Calculations on LaGaSb2 (space group P6/mmm) with r²SCAN+rVV10 yield an E_above_hull of 37 meV per atom, an atomisation energy per atom of 4.04 eV per atom, a total DOS at the Fermi energy of 0.24 per eV per atom, a γ_bare of 2.28 mJ/(mol K²), a density ρ of 6.87 g/cm³ and a formation energy with SOC of -0.829 eV per atom.
Calculations on Pd5La2 (space group Cccm) with DFT (r2SCAN) yield an E_above_hull of 77 meV per atom, an atomisation energy per atom of 4.81 eV per atom, a total DOS at the Fermi energy of 0.31 per eV per atom, a γ_bare of 5.11 mJ/(mol K²) and a density ρ of 9.59 g/cm³.
Calculations on ZnNiSm (space group P-62m) with DFT (r2SCAN) yield a total DOS at the Fermi energy of 0.67 per eV per atom, a γ_bare of 4.71 mJ/(mol K²) and a density ρ of 8.33 g/cm³.
Calculations on Ga9Ni13 (space group C2/m) with DFT (r2SCAN) yield an E_above_hull of 0.0 meV per atom, an atomisation energy per atom of 4.29 eV per atom, a total DOS at the Fermi energy of 0.45 per eV per atom, a γ_bare of 23.5 mJ/(mol K²) and a density ρ of 8.78 g/cm³.
Calculations on Sr2La4As3N2 (space group I4/mmm) with r²SCAN+rVV10 yield an E_above_hull of 70 meV per atom, an atomisation energy per atom of 5.09 eV per atom, a total DOS at the Fermi energy of 0.24 per eV per atom, a γ_bare of 6.2 mJ/(mol K²) and a density ρ of 5.55 g/cm³.
With DFT (r2SCAN), we obtain for Sc3O2N (space group Immm) an E_above_hull of 17 meV per atom, an atomisation energy per atom of 6.66 eV per atom, a total DOS at the Fermi energy of 0.30 per eV per atom, a γ_bare of 4.20 mJ/(mol K²) and a density ρ of 4.51 g/cm³.
With DFT (r2SCAN), we obtain for Mn2VTi (space group P4/mmm) an E_above_hull of 6 meV per atom, an atomisation energy per atom of 4.13 eV per atom, a total DOS at the Fermi energy of 0.65 per eV per atom, a γ_bare of 6.12 mJ/(mol K²) and a density ρ of 6.45 g/cm³.
With DFT (r2SCAN), we obtain for Mn2MoGeN (space group P4/mbm) an E_above_hull of 104 meV per atom, an atomisation energy per atom of 4.43 eV per atom, a total DOS at the Fermi energy of 0.50 per eV per atom, a γ_bare of 5.85 mJ/(mol K²) and a density ρ of 7.80 g/cm³.
Calculations on VCrInC (space group P-3m1) with DFT (r2SCAN) yield an E_above_hull of 71 meV per atom, an atomisation energy per atom of 4.78 eV per atom, a total DOS at the Fermi energy of 0.29 per eV per atom, a γ_bare of 2.68 mJ/(mol K²) and a density ρ of 7.07 g/cm³.
Calculations on Au3NiY2 (space group Pmm2) with DFT (r2SCAN) yield an E_above_hull of 114 meV per atom, an atomisation energy per atom of 4.55 eV per atom, a total DOS at the Fermi energy of 0.64 per eV per atom, a γ_bare of 9.06 mJ/(mol K²), a density ρ of 10.99 g/cm³ and a formation energy with SOC of -0.710 eV per atom.
Calculations on CaAsP2 (space group P-1) with DFT (r2SCAN) yield an E_above_hull of 9 meV per atom, an atomisation energy per atom of 3.65 eV per atom, a total DOS at the Fermi energy of 0.006 per eV per atom, a γ_bare of 0.056 mJ/(mol K²) and a density ρ of 3.45 g/cm³.
With PBEsol+DMFT, we obtain for CdRh2Pt (space group Cmmm) (at the lattice parameters of PtRh2Zn) a Sommerfeld coefficient γ of 10.124 mJ/(mol K²).
With PBEsol+DMFT, we obtain for IrTi2WO8 (space group Cmm2) (uniaxial strain ∥ [001]: +0.75%) a Sommerfeld coefficient γ of 7.49 mJ/(mol K²).
With PBEsol+DMFT, we obtain for Al4Ni (space group R-3m) a Sommerfeld coefficient γ of 5.510 mJ/(mol K²).
With PBEsol+DMFT, we obtain for Fe4NbB2 (space group Cmmm) a Sommerfeld coefficient γ of 23.947 mJ/(mol K²).
Calculations on the (110) surface of CoRh (space group I41/amd) (6.4 Å thick layer) with PBEsol+DMFT yield a Sommerfeld coefficient γ of 42.18 mJ/(mol K²).
Calculations on SnYb2 (space group P63/mmc) with DFT (r2SCAN) yield a Cv(50 K) of 47.4 J/(mol K), a Cv(100 K) of 65.7 J/(mol K), a Cv(200 K) of 72.3 J/(mol K), a Cv(298 K) of 73.8 J/(mol K), a Cv(600 K) of 74.4 J/(mol K) and a Cv(1000 K) of 74.7 J/(mol K).
With r²SCAN, harmonic, at constant volume, we obtain for SnZnCuAgTe4 (space group I-4) (element: Cu) a molar heat capacity at constant volume at 298 K (harmonic, r²SCAN) of 193.6 J/(mol K).
With DFT (r2SCAN), we obtain for Ti3ZrN (space group Pm-3m) a Cv(50 K) of 18.0 J/(mol K), a Cv(100 K) of 56.5 J/(mol K), a Cv(200 K) of 94.0 J/(mol K), a Cv(298 K) of 108.0 J/(mol K), a Cv(600 K) of 120.0 J/(mol K) and a Cv(1000 K) of 123.0 J/(mol K).
Calculations on NpKB12 (space group Fm-3m) with DFT (r2SCAN) yield an E_above_hull of 0.0 meV per atom, an atomisation energy per atom of 6.04 eV per atom, a total DOS at the Fermi energy of 0.03 per eV per atom, a γ_bare of 1.1 mJ/(mol K²), a density ρ of 4.68 g/cm³ and a formation energy with SOC of -0.343 eV per atom.
With DFT (r2SCAN), we obtain for Y5Ni2Al3 (space group Cmcm) an E_above_hull of 21 meV per atom, an atomisation energy per atom of 4.51 eV per atom, a total DOS at the Fermi energy of 0.74 per eV per atom, a γ_bare of 17.5 mJ/(mol K²) and a density ρ of 4.68 g/cm³.
With r²SCAN+rVV10, we obtain for AuBaS6 (space group P-1) a Cv(50 K) of 64.0 J/(mol K), a Cv(100 K) of 119.2 J/(mol K), a Cv(200 K) of 164.0 J/(mol K), a Cv(298 K) of 180.8 J/(mol K), a Cv(600 K) of 194.4 J/(mol K) and a Cv(1000 K) of 197.6 J/(mol K).
Calculations on HgSnS2 (space group R3m) with DFT (PBEsol) yield a lowest zone-centre optic mode frequency (negative when imaginary) of 19.65 cm-1, a mean coefficient of linear thermal expansion at T = 300 K of 9.782 ppm/°C, a linear thermal expansion coefficient perpendicular to the c axis at 300 K of 14.41 ppm/°C, a CTE ∥ c at 300 K of 0.523 ppm/°C, a thermodynamic Grüneisen parameter γth at 300 K of 0.761 and an isobaric heat capacity at 300 K of 96.08 J/(mol K).
Calculations on luzonite-type In0.25Ga0.75As with r²SCAN+rVV10 yield a lattice vibrational entropy at 50 K of 8.2 J/(mol K), a lattice vibrational entropy at 100 K of 23.6 J/(mol K), a lattice vibrational entropy at 200 K of 49.6 J/(mol K), a lattice vibrational entropy at 298 K of 67.6 J/(mol K), a lattice vibrational entropy at 600 K of 101.2 J/(mol K) and a lattice vibrational entropy at 1000 K of 126.4 J/(mol K).